First-principles data

We ran r2SCAN on AgSe2Y (space group P-42_1m) and found that its unit cell volume (8 atoms) is 196.9 Å³ and its volume per atom is 24.61 Å³.

We ran SevenNet-l3i5 (machine-learned potential) on BaZn (space group Pnma) (remark: doubtful: it relaxed to a cell whose proportions differ from the given one's by over 8%) and found that its volume of the unit cell is 289.0 Å³ and its number of formula units Z is 4.

We ran r2SCAN+D3(BJ) on Br3ClMgRb2 (space group Immm) and found that its cell volume V (14 atoms) is 444.7 Å³ and its volume per atom is 31.76 Å³.

When ZnCr2TeSe3 (space group R-3m) is calculated with r2SCAN, the conventional cell volume (hexagonal axes, Z = 6) is 932.0 Å³.